Computed values

VRu2Zn (space group Immm) / PBEsol+DMFT / Sommerfeld coefficient γ: 10.404 mJ/(mol K²)
WRu2Si (space group P4/mmm), (110)-oriented surface, film 4.0 angstroms in thickness / PBEsol+DMFT / Sommerfeld coefficient γ: 11.748 mJ/(mol K²)
Ti5Ge2Bi (space group I4/mcm) / r2SCAN / distance to the convex hull: 45 meV/atom / cohesion energy: 4.72 eV per atom / total DOS at the Fermi energy: 0.96 per eV per atom / bare electronic specific heat coefficient γ: 18.16 mJ/(mol K²) / crystal density: 7.11 g/cm^3 / formation energy with SOC: -0.525 eV per atom
ThTe2I2 (space group C2/m) / r2SCAN+rVV10 / S_vib(50 K): 58.0 J/(mol K) / S_vib(100 K): 122.0 J/(mol K) / S_vib(200 K): 201.0 J/(mol K) / S_vib(298 K): 249.5 J/(mol K) / S_vib(600 K): 335.5 J/(mol K) / S_vib(1000 K): 399.0 J/(mol K)
Co3Zn (space group P-6m2), (11-20)-oriented surface, film 5.0 angstroms in thickness / PBEsol+DMFT / Sommerfeld coefficient γ: 151.96 mJ/(mol K²)
TaVN2 (space group P31m) / PBEsol+DMFT / Sommerfeld coefficient γ: 1.132 mJ/(mol K²)
CaRh4In3 (space group P4/mmm) / r2SCAN / distance to the convex hull: 0.0 meV/atom / cohesion energy: 4.43 eV per atom / total DOS at the Fermi energy: 0.17 per eV per atom / bare electronic specific heat coefficient γ: 3.20 mJ/(mol K²) / crystal density: 9.72 g/cm^3
LiCuNpO4 (space group Imma) / r2SCAN+U / distance to the convex hull: 145 meV/atom / total DOS at the Fermi energy: 0.04 per eV per atom / bare electronic specific heat coefficient γ: 0.63 mJ/(mol K²) / crystal density: 6.91 g/cm^3 / density of states at the Fermi level with spin-orbit coupling: 0.14 per eV per atom
Sr8Cu8O17 (space group C2/m) / r2SCAN / distance to the convex hull: 40 meV/atom / cohesion energy: 4.71 eV per atom / total DOS at the Fermi energy: 0.21 per eV per atom / bare electronic specific heat coefficient γ: 16.2 mJ/(mol K²) / crystal density: 5.75 g/cm^3
MgTiNi14 (space group P4/mmm) / r2SCAN / distance to the convex hull: 51 meV/atom / cohesion energy: 4.57 eV per atom / total DOS at the Fermi energy: 1.01 per eV per atom / bare electronic specific heat coefficient γ: 37.9 mJ/(mol K²) / crystal density: 8.39 g/cm^3
LaZr2Rh2 (space group I4/mmm) / r2SCAN / distance to the convex hull: 52 meV/atom / cohesion energy: 5.91 eV per atom / total DOS at the Fermi energy: 0.65 per eV per atom / bare electronic specific heat coefficient γ: 7.65 mJ/(mol K²) / crystal density: 7.72 g/cm^3
Ni2AgCuIn2 (space group P3m1), biaxial ε∥ = -3%, (11-20) plane / PBEsol+DMFT / Sommerfeld coefficient γ: 8.082 mJ/(mol K²)
Ru3Rh (space group Pm-3m) / r2SCAN / linear CTE α_avg (300 K): 7.952 ppm/°C / Grüneisen parameter at 300 K: 2.619 / constant-pressure heat capacity (Cp) at 300 K: 98.72 J/(mol K) / S_298.15: 125.40 J/(mol K)
RhCo2 (space group P4/nmm), (100)-oriented surface, film 3.9 angstroms in thickness / PBEsol+DMFT / Sommerfeld coefficient γ: 71.58 mJ/(mol K²)
Sc2Ru3Pt (space group R-3m) / PBEsol+DMFT / Sommerfeld coefficient γ: 10.860 mJ/(mol K²)
NiB2S4O16 (space group C2/c) / r2SCAN+U / heat capacity at 50 K and constant volume: 55 J/(mol K) / heat capacity at 100 K and constant volume: 129 J/(mol K) / heat capacity at 200 K and constant volume: 244 J/(mol K) / heat capacity at 298 K and constant volume: 329 J/(mol K) / heat capacity at 600 K and constant volume: 469 J/(mol K) / heat capacity at 1000 K and constant volume: 529 J/(mol K)